DFT results

## Zn<sub>2</sub>GeF<sub>6</sub> (No. 162)
DFT-r2SCAN results
remark: has imaginary modes
frequency of the most unstable phonon mode: -115 cm⁻¹
phonon cut-off frequency ν<sub>max</sub>: 458 cm⁻¹
zone-center wavenumber ν<sub>LO</sub> of the highest longitudinal mode: 458 cm⁻¹

## AgSnSbS<sub>4</sub> (No. 74)
DFT-r2SCAN results
remark: has imaginary modes
frequency of the most unstable phonon mode: -66 cm⁻¹

## Y<sub>5</sub>Pt<sub>3</sub> (No. 193)
DFT-r2SCAN results
remark: has imaginary modes
frequency of the most unstable phonon mode: -34 cm⁻¹
phonon cut-off frequency ν<sub>max</sub>: 221 cm⁻¹

## SrZrF<sub>6</sub> (strontium hexafluorozirconate) (No. 67)
DFT-r2SCAN results
remark: has imaginary modes
frequency of the most unstable phonon mode: -20 cm⁻¹
phonon cut-off frequency ν<sub>max</sub>: 612 cm⁻¹
zone-center wavenumber ν<sub>LO</sub> of the highest longitudinal mode: 612 cm⁻¹

## Sr<sub>4</sub>HfTi<sub>3</sub>O<sub>12</sub> (No. 65)
DFT-r2SCAN results
remark: has imaginary modes
frequency of the most unstable phonon mode: -179 cm⁻¹
phonon cut-off frequency ν<sub>max</sub>: 944 cm⁻¹

## TiS<sub>2</sub> (titanium(IV) sulfide) (No. 166)
r²SCAN+rVV10 results
remark: has imaginary modes
frequency of the most unstable phonon mode: -53 cm⁻¹

## HgAs<sub>2</sub> (No. 12)
r²SCAN+rVV10 results
remark: has imaginary modes
frequency of the most unstable phonon mode: -18 cm⁻¹
phonon cut-off frequency ν<sub>max</sub>: 282 cm⁻¹

## Ba2Nd2Fe4O11 (Cmmm)
r²SCAN+U results
remark: has imaginary modes
frequency of the most unstable phonon mode: -62 cm⁻¹
phonon cut-off frequency ν<sub>max</sub>: 753 cm⁻¹
zone-center wavenumber ν<sub>LO</sub> of the highest longitudinal mode: 729 cm⁻¹

## MnTa<sub>2</sub>S<sub>5</sub> (No. 63)
r²SCAN+rVV10 results
remark: has imaginary modes
frequency of the most unstable phonon mode: -14 cm⁻¹

## CaHfGeO5 (C2/c)
DFT-r2SCAN results
remark: has imaginary modes
frequency of the most unstable phonon mode: -38 cm⁻¹
phonon cut-off frequency ν<sub>max</sub>: 877 cm⁻¹

## BaTeS<sub>2</sub> (No. 44)
r²SCAN+rVV10 results
remark: has imaginary modes
frequency of the most unstable phonon mode: -14 cm⁻¹
phonon cut-off frequency ν<sub>max</sub>: 358 cm⁻¹
zone-center wavenumber ν<sub>LO</sub> of the highest longitudinal mode: 358 cm⁻¹

## Sr<sub>3</sub>GeO<sub>5</sub> (No. 108)
DFT-r2SCAN results
remark: has imaginary modes
frequency of the most unstable phonon mode: -98 cm⁻¹
phonon cut-off frequency ν<sub>max</sub>: 825 cm⁻¹
zone-center wavenumber ν<sub>LO</sub> of the highest longitudinal mode: 825 cm⁻¹

## SrAl<sub>12</sub>O<sub>19</sub> (strontium hexaluminate) (No. 194)
DFT-r2SCAN results
remark: has imaginary modes
frequency of the most unstable phonon mode: -128 cm⁻¹
phonon cut-off frequency ν<sub>max</sub>: 918 cm⁻¹
zone-center wavenumber ν<sub>LO</sub> of the highest longitudinal mode: 917 cm⁻¹

## Cr<sub>2</sub>ZrSbO<sub>8</sub> (No. 65)
r²SCAN+U results
remark: has imaginary modes
frequency of the most unstable phonon mode: -207 cm⁻¹

## KMgAsO4·6H2O (Pmn21)
r²SCAN+rVV10 results
remark: has imaginary modes
frequency of the most unstable phonon mode: -467 cm⁻¹
phonon cut-off frequency ν<sub>max</sub>: 3793 cm⁻¹
zone-center wavenumber ν<sub>LO</sub> of the highest longitudinal mode: 3793 cm⁻¹

## AgBi<sub>2</sub>CuO<sub>2</sub>S<sub>2</sub> (No. 115)
DFT-r2SCAN results
remark: has imaginary modes
frequency of the most unstable phonon mode: -96 cm⁻¹
phonon cut-off frequency ν<sub>max</sub>: 514 cm⁻¹
zone-center wavenumber ν<sub>LO</sub> of the highest longitudinal mode: 513 cm⁻¹

## AgVWO<sub>6</sub> (No. 163)
DFT-r2SCAN results
remark: has imaginary modes
frequency of the most unstable phonon mode: -199 cm⁻¹
phonon cut-off frequency ν<sub>max</sub>: 799 cm⁻¹

## NH<sub>4</sub>TiOF<sub>3</sub> (No. 28)
r²SCAN+rVV10 results
remark: has imaginary modes
frequency of the most unstable phonon mode: -213 cm⁻¹
phonon cut-off frequency ν<sub>max</sub>: 3454 cm⁻¹
zone-center wavenumber ν<sub>LO</sub> of the highest longitudinal mode: 3450 cm⁻¹

## CuTeF<sub>6</sub> (No. 2)
DFT-r2SCAN results
remark: has imaginary modes
frequency of the most unstable phonon mode: -319 cm⁻¹
phonon cut-off frequency ν<sub>max</sub>: 548 cm⁻¹
zone-center wavenumber ν<sub>LO</sub> of the highest longitudinal mode: 530 cm⁻¹

## Ba<sub>4</sub>CaTi<sub>5</sub>O<sub>15</sub> (No. 123)
DFT-r2SCAN results
remark: has imaginary modes
frequency of the most unstable phonon mode: -197 cm⁻¹
phonon cut-off frequency ν<sub>max</sub>: 872 cm⁻¹
zone-center wavenumber ν<sub>LO</sub> of the highest longitudinal mode: 872 cm⁻¹